Computed values

According to SevenNet-0 (machine-learned potential), PdCo3Ge2Si2 in Pm has a cell volume of 106.0 Å³ and a number of formula units Z of 1.
According to r2SCAN meta-GGA, monoclinic PdSi31B16P16 in C2 has a unit cell volume (Z = 2) of 1951 Å³ and a volume per atom of 15.24 Å³.